Compound; Symmetry; System; Method; Remark; Result
rhombohedral SbI3; R-3; Zr on Sb's site, in equilibrium with the phases into which the crystal would decompose; r2SCAN+rVV10 with HSE06 band edges; -; formation energy with Fermi level in mid gap 0.27 eV
MnPd2Au2; C2/m; -; DFT-r2SCAN; -; "field gradient Vzz (Mn) -0.49 ×10²¹ V/m²; field gradient's asymmetry (Mn) 0.21; quadrupole coupling size (Mn) 3.91 MHz; highest NQR line (Mn) 1.16 MHz"
MgYPt2; -; (110) film, about 7 Å thick; DFT-r2SCAN; -; work function 3.79 eV
Ag(111)/spinel-type MgAl2O4(001) interface; -; -; r2SCAN+rVV10; this method failed a lab check: a work of adhesion's change between two substrates; "work of separation 0.63 J/m²; work of adhesion (at most twice the metal's surface energy) 0.63 J/m²; contact angle 120 degrees"
SrGeO4H2; I-42d; -; DFT-r2SCAN; -; "electron density of states mass 0.43 m_e; effective density of conduction states at 300 K 7.1e+18 per cm³; distance to the next conduction band 2.37 eV; hole mass 6.1 m_e; hole density of states mass 12 m_e; effective density of valence states at 300 K 1.1e+21 per cm³"
Rh2O3(II)-type In2O3; -; +1.5% biaxial strain parallel to (010); PET-OMat-S (machine-learned potential); -; lowest optical phonon at the zone centre (negative if imaginary) 93.06 cm⁻¹
HgCdTe2; R3m; -; r2SCAN+rVV10; -; "nearest neighbours (Cd–Te) 2.82 Å; nearest neighbours (Hg–Te) 2.83 Å"
YCrTeO6; P-31c; at 300 K; r2SCAN+U; -; "lattice thermal conductivity 13 W/(m K); isotopically pure lattice thermal conductivity 13 W/(m K); lattice thermal conductivity in 100 nm grains 7.6 W/(m K); lattice thermal diffusivity 5.1 mm²/s; isochoric heat capacity 2.46 MJ/(m³ K); heat capacity weighted anharmonic linewidth percent of frequency 0.81"